According to DFT-r2SCAN, Fe11Co3Ir2 (#123) has a magnetic moment of 37.93 μB per formula unit.

According to DFT-r2SCAN, Zr3TaN4 (#166) has a magnetic moment of 0.00 μB per formula unit.

According to r²SCAN+rVV10, Pt2GaAl3 (#71) has a magnetic moment of 0.00 μB per formula unit.

At the DFT (LDA) level, U8VMo2Tc (#47) shows a magnetic moment of 0.00 μB per formula unit.